First-principles data

r2SCAN gives CuGe2Zr (space group No. 129) a V/N of 16 Å3/atom.

r2SCAN predicts that Y4Ti4Sn3Ge (space group I4mm) has a theoretical E_gap of 0.0 eV.

r2SCAN predicts that CoNi2Pt (space group No. 119) has an interband part of Im ε(ω) at a photon energy of 0.5 eV of 88, an interband part of Im ε(ω) at a photon energy of 0.75 eV of 53, an interband part of Im ε(ω) at a photon energy of 1 eV of 36, an interband part of Im ε(ω) at a photon energy of 1.25 eV of 32, an interband part of Im ε(ω) at a photon energy of 1.5 eV of 34 and an interband part of Im ε(ω) at a photon energy of 2 eV of 30.

r2SCAN+rVV10 predicts that a neutral scandium antisite on the hafnium site in Co4Hf2ScSi4 (space group No. 12) (33-atom cell, from the pure elements) (remark: doubtful: it includes the strain energy of another functional's geometry) has a formation energy E_f of 0.3 eV.

MACE-MPA-0 (machine-learned potential) gives CaCuFeP2 (space group I-4m2) (remark: not the ground state) a lowest ω_opt(Γ) (< 0 if imaginary) of 139.8 cm⁻¹.

r2SCAN gives Cd2InO8Sc3 (space group No. 166) (-1.2% biaxial strain in the (0001) plane) a V/N of 13 Å3/atom.

r2SCAN gives CoGa4Ni2Y (space group No. 166) a V/N of 15 Å3/atom.

r2SCAN predicts that Ag2GePbS4 (space group No. 40) has a theoretical smallest direct gap including spin–orbit coupling (SOC) of 1.38 eV. In experiments on it, the band gap is 1.68 eV (orthorhombic).

r2SCAN predicts that In3N5Ti2 (space group No. 147) (remark: the magnetic order is undecided) has a total magnetic moment per atom of 0.0 μB per atom.

r2SCAN gives AgBa2O8P2 (space group No. 12) a formation energy of -2.6 eV/atom.

r2SCAN predicts that Na2Pt(SeO3)2 (space group C2/m) has a formation energy of -1.1 eV/atom.

r2SCAN predicts that Cu3P2Sr (space group No. 12) has a V/N of 16 Å3/atom.

r2SCAN predicts that CLaMn2ScSi2 (space group No. 8) has a main component Vzz of the EFG tensor at La of 3.99 ×10²¹ V/m², a quadrupole asymmetry parameter for lanthanum of 0.76, a La quadrupolar coupling magnitude of 19.9 MHz, a highest pure quadrupole resonance frequency of lanthanum of 4.00 MHz, a main component Vzz of the EFG tensor at Sc of -2.09 ×10²¹ V/m² and a quadrupole asymmetry parameter for scandium of 0.50.

r2SCAN gives AuCu2Se4V (space group No. 111) a V/N of 23 Å3/atom.

r2SCAN gives Ti3NiPd2 (space group Cmmm) a total magnetic moment per atom of 0.0 μB per atom.

r2SCAN gives ZnMnGa4S8 (space group P-4) a vibrational free energy F_vib at T = 50 K of 42 meV/atom, a vibrational free energy F_vib at T = 100 K of 39 meV/atom, a vibrational free energy F_vib at T = 200 K of 24 meV/atom, a vibrational free energy F_vib at T = 298 K of -1 meV/atom, a vibrational free energy F_vib at T = 600 K of -118 meV/atom and a vibrational free energy F_vib at T = 1000 K of -331 meV/atom.

r2SCAN gives Sc2AuZn3 (space group Pmm2) an unscreened Drude plasma energy of 4.41 eV, a minimum unscreened plasma energy over polarizations of 3.33 eV, a lowest plasmon energy of 12.47 eV, a localised surface plasmon Q factor (−ε1/ε2) for 633 nm light of 0.43, a solar absorptivity of the opaque material of 38 % and a visible light transmission (VLT) through a 10 nm film of 37 %.

r2SCAN+U predicts that Ba4Co3NbO12 (space group P1) has an elastic stiffness C44 of 51.2 GPa, an elastic stiffness C55 of 45.1 GPa, an elastic stiffness C66 of 79.9 GPa, an elastic stiffness C14 of -2.7 GPa, an elastic stiffness C15 of -0.6 GPa and an elastic stiffness C16 of -0.3 GPa.

r2SCAN+rVV10 predicts that Cl9Nb3Rb2 (space group No. 12) has an elastic stiffness C11 of 35.4 GPa, an elastic stiffness C12 of 20.4 GPa, an elastic stiffness C13 of 8.6 GPa, an elastic stiffness C22 of 19.6 GPa, an elastic stiffness C23 of 5.9 GPa and an elastic stiffness C33 of 34.8 GPa.

r2SCAN predicts that largely disordered Ca3Zn on amorphous HfSiO4 (remark: a learned potential made the glass) has a Φm of the separated electrode of 2.754 eV and a W_sep (unrelaxed) of 2.574 J m-2.

r2SCAN+U predicts that O8PaPuV2 (space group No. 1) has a V/N of 12 Å3/atom.

GW (G0W0 from r2SCAN) predicts that MgZn2WN4 (space group I-42m) has a theoretical Eg (direct) of 3.654 eV.

OFR2 predicts that C3Ge2Mo (space group No. 156) has a V/N of 12 Å3/atom.

r2SCAN predicts that Rb8Fe2O7 (space group P21/c) has a mean atomic spin moment of iron including its induced spin density of 4.87 Bohr magnetons.